Simulation summary

crystal	space group	measured	method	result
Re1 Si1 Zr1	P-62m, hexagonal	-	r²SCAN	shear elastic modulus 139 GPa; modulus of elasticity 345 GPa; Poisson coefficient 0.24; density 10.6 g cm⁻³; bulk modulus B 220 GPa; elastic anisotropy (universal index) 0.15
Al1 Mg2 N4 Sb1	Pmn2₁, orthorhombic	-	r²SCAN	shear elastic modulus 79 GPa; modulus of elasticity 200 GPa
B1 Ca2 Rh6	Fm-3m, cubic	-	GGA-PBEsol	shear elastic modulus 71 GPa; modulus of elasticity 188 GPa
Sc1 Zn4 Zr3	P4/mmm, tetragonal	-	r²SCAN	shear elastic modulus 47.3 GPa; modulus of elasticity 123 GPa; Poisson coefficient 0.30; density 6.56 g cm⁻³; bulk modulus B 105 GPa; elastic anisotropy (universal index) 1.8
F6 Mn1 Zn2	I4/m, tetragonal	-	r2SCAN+U	shear elastic modulus 14 GPa; modulus of elasticity 40 GPa
Li1 Nb3 O8	P2₁/c, monoclinic	-	r²SCAN	shear elastic modulus 61 GPa; modulus of elasticity 154 GPa
Ga1 In1 Mg2 Sr1	I4mm, tetragonal	-	r²SCAN	shear elastic modulus 25.0 GPa; modulus of elasticity 62.5 GPa; Poisson coefficient 0.25; density 4.09 g cm⁻³; bulk modulus B 41.4 GPa; elastic anisotropy (universal index) 0.31
Ir2 Pd1 Zn9	P4/mmm, tetragonal	-	r²SCAN	shear elastic modulus 52.8 GPa; modulus of elasticity 142 GPa; Poisson coefficient 0.34; density 10.9 g cm⁻³; bulk modulus B 153 GPa; elastic anisotropy (universal index) 1.1
C₂H₃CuN₄S	P2₁/c, monoclinic	-	r2SCAN+rVV10	shear elastic modulus 13.5 GPa; modulus of elasticity 34.7 GPa; Poisson coefficient 0.29; density 2.63 g cm⁻³; bulk modulus B 25.2 GPa; elastic anisotropy (universal index) 3.1
In2AlCrO6	R3	-	r2SCAN+U	shear elastic modulus 101 GPa; modulus of elasticity 258 GPa; Poisson coefficient 0.28; density 6.34 g cm⁻³; bulk modulus B 189 GPa; elastic anisotropy (universal index) 0.21
P1 Sr3	R-3m, rhombohedral	-	r2SCAN+rVV10	shear elastic modulus 6.0 GPa; modulus of elasticity 16.1 GPa; Poisson coefficient 0.34; density 2.66 g cm⁻³; bulk modulus B 16.3 GPa; elastic anisotropy (universal index) 9.0
ordered Hf₀.₅Zr₂Ti₀.₅Si₂	P4/m, tetragonal	-	r²SCAN	shear elastic modulus 100 GPa; modulus of elasticity 243 GPa; Poisson coefficient 0.21; density 6.44 g cm⁻³; bulk modulus B 140 GPa; elastic anisotropy (universal index) 0.25
ordered Ta₀.₅Nb₀.₅Au	Cmm2, orthorhombic	-	r²SCAN	shear elastic modulus 32.7 GPa; modulus of elasticity 92.4 GPa; Poisson coefficient 0.41; density 15.7 g cm⁻³; bulk modulus B 177 GPa; elastic anisotropy (universal index) 2.5
Ag1 O6 Sn1 Te1	C2/c, monoclinic	-	r²SCAN	shear elastic modulus 42.2 GPa; modulus of elasticity 111 GPa; Poisson coefficient 0.31; density 6.41 g cm⁻³; bulk modulus B 82.4 GPa; elastic anisotropy (universal index) 1.4
Ga1 Mn1 Ta6	Pm-3, cubic	-	r²SCAN	shear elastic modulus 105 GPa; modulus of elasticity 265 GPa; Poisson coefficient 0.26; density 14.7 g cm⁻³; bulk modulus B 184 GPa; elastic anisotropy (universal index) 0.23
Sn	P6/mmm	Sn (I41/amd): bulk modulus 58.2 GPa (cast); Sn (beta (white tin), I41/amd): Poisson's ratio 0.33; Sn (white tin, I41/amd): density 7.28 g/cm³ (293 K); Sn (β (tetragonal), I41/amd): shear modulus 20.6 GPa; Sn (β, I41/amd): Young's modulus 54 GPa	r²SCAN	shear elastic modulus 25.8 GPa; modulus of elasticity 66.8 GPa; Poisson coefficient 0.29; density 7.16 g cm⁻³; bulk modulus B 54.0 GPa; elastic anisotropy (universal index) 2.1
MgAuIn2	Cmcm	-	r²SCAN	shear elastic modulus 20.5 GPa; modulus of elasticity 56.1 GPa; Poisson coefficient 0.37; density 8.55 g cm⁻³; bulk modulus B 69.7 GPa; elastic anisotropy (universal index) 2.2
B4 N2 O3	Cm, monoclinic	-	r2SCAN+rVV10	shear elastic modulus 61 GPa; modulus of elasticity 150 GPa
kagome Fe₃Sn₂	-	-	r²SCAN	shear elastic modulus 42 GPa; modulus of elasticity 108 GPa
C3 Hf4 N2 Sc1	R-3m, rhombohedral	-	r²SCAN	shear elastic modulus 194 GPa; modulus of elasticity 461 GPa; Poisson coefficient 0.19; density 11.3 g cm⁻³; bulk modulus B 244 GPa; elastic anisotropy (universal index) 0.00
F4 Mg1 Ni1	Cmmm, orthorhombic	-	r2SCAN+U	shear elastic modulus 49.1 GPa; modulus of elasticity 129 GPa; Poisson coefficient 0.31; density 4.00 g cm⁻³; bulk modulus B 114 GPa; elastic anisotropy (universal index) 1.7
La4 Ni3 Ru1 Si4	P-4m2, tetragonal	-	r²SCAN	shear elastic modulus 28.3 GPa; modulus of elasticity 72.1 GPa; Poisson coefficient 0.28; density 6.37 g cm⁻³; bulk modulus B 48.6 GPa; elastic anisotropy (universal index) 1.9
Cu1 Er1 Si1	P6₃/mmc, hexagonal	-	r²SCAN	shear elastic modulus 65 GPa; modulus of elasticity 161 GPa
Al1 Au1 Cr4 S8	F-43m, cubic	-	r²SCAN	shear elastic modulus 40.1 GPa; modulus of elasticity 106 GPa; Poisson coefficient 0.32; density 4.49 g cm⁻³; bulk modulus B 97.3 GPa; elastic anisotropy (universal index) 0.08
La4 Sb2 Te1	I-42d, tetragonal	-	r2SCAN+rVV10	shear elastic modulus 31 GPa; modulus of elasticity 79 GPa
Br2 Ca2 Te1	P-3m1, trigonal	-	r2SCAN+rVV10	shear elastic modulus 13 GPa; modulus of elasticity 32 GPa
Co4 Ga3 Ti2	P-3m1, trigonal	-	r²SCAN	shear elastic modulus 65.3 GPa; modulus of elasticity 172 GPa; Poisson coefficient 0.32; density 7.79 g cm⁻³; bulk modulus B 156 GPa; elastic anisotropy (universal index) 2.9
CsGa5Sb6	Pnn2	-	r2SCAN+rVV10	shear elastic modulus 21 GPa; modulus of elasticity 54 GPa
SrRuVO6	P3	-	r²SCAN	shear elastic modulus 43.7 GPa; modulus of elasticity 115 GPa; Poisson coefficient 0.31; density 4.64 g cm⁻³; bulk modulus B 94.2 GPa; elastic anisotropy (universal index) 1.3
Si1 Tc1	P2₁3, cubic	density 7.848 g/cm³ (X-ray)	r²SCAN	shear elastic modulus 108 GPa; modulus of elasticity 282 GPa; Poisson coefficient 0.31; density 7.84 g cm⁻³; bulk modulus B 242 GPa; elastic anisotropy (universal index) 0.62
Ni5 S2 Sn1	I4/mmm, tetragonal	-	r2SCAN+rVV10	shear elastic modulus 37.1 GPa; modulus of elasticity 93.2 GPa; Poisson coefficient 0.26; density 6.93 g cm⁻³; bulk modulus B 54.9 GPa; elastic anisotropy (universal index) 2.2
As2 Ba2 O11 Te1 Zn2	P2₁/c, monoclinic	-	r²SCAN	shear elastic modulus 23 GPa; modulus of elasticity 59 GPa